DFT results

compound	symmetry	case	theory	remark	largest spin moment on one atom [μB]
AlPtV	P6_3/mmc, hexagonal	AFM, alternating (0001) planes	optPBE-vdW	doubtful	1.527